Computed values

Ca2LaAu2 (P21/m)
functional: r2SCAN meta-GGA
mean Bader basin volume (Ca): 16.8 Å³
mean Bader basin volume (La): 30.3 Å³
mean Bader basin volume (Au): 43.0 Å³

Y3AlC (Pm-3m)
functional: r2SCAN meta-GGA
mean Bader basin volume (Y): 17.4 Å³
mean Bader basin volume (Al): 44.9 Å³
mean Bader basin volume (C): 19.5 Å³

Pt6AgAuB2 (P6/mmm)
functional: r2SCAN meta-GGA
mean Bader basin volume (Pt): 17.1 Å³
mean Bader basin volume (Ag): 15.3 Å³
mean Bader basin volume (Au): 18.1 Å³
mean Bader basin volume (B): 5.4 Å³

Ca2Zn6In (P-3m1)
functional: r2SCAN meta-GGA
mean Bader basin volume (Ca): 14.6 Å³
mean Bader basin volume (Zn): 19.5 Å³
mean Bader basin volume (In): 28.4 Å³

Hf2ZrMn (Cmcm)
functional: r2SCAN meta-GGA
mean Bader basin volume (Hf): 20.9 Å³
mean Bader basin volume (Zr): 19.0 Å³
mean Bader basin volume (Mn): 21.7 Å³

TaMn2Ga5 (I4/mmm)
functional: r2SCAN meta-GGA
mean Bader basin volume (Ta): 16.5 Å³
mean Bader basin volume (Mn): 12.2 Å³
mean Bader basin volume (Ga): 15.3 Å³

YbCr4Al8 (I4/mmm)
functional: r2SCAN meta-GGA
mean Bader basin volume (Yb): 16.3 Å³
mean Bader basin volume (Cr): 16.7 Å³
mean Bader basin volume (Al): 16.0 Å³

TaFe2Pd (P4/mmm)
functional: r2SCAN meta-GGA
mean Bader basin volume (Ta): 13.6 Å³
mean Bader basin volume (Fe): 12.2 Å³
mean Bader basin volume (Pd): 16.7 Å³